GGA-PBEsol predicts that orthorhombic Hg2 Mg2 S1 Se1 Te2 [Cmm2] (remark: without LO-TO splitting) has a highest-frequency Γ mode without LO–TO splitting of 324 cm⁻¹.